DFT results

Crystal; Space group; Functional; Result
PtCoSi; P4/nmm, tetragonal; r2SCAN-L; "unit cell volume (6 atoms) 76.77 Å³; volume per atom 12.80 Å³"
BaCaHg2Al2; P-3m1; r2SCAN; "unit cell volume 161.5 Å³; number of formula units Z 1"